Computed values

Task: estimate the r2SCAN meta-GGA result for YbNi4In (F-43m).
Answer: magnetic moment 0.8 μB/formula unit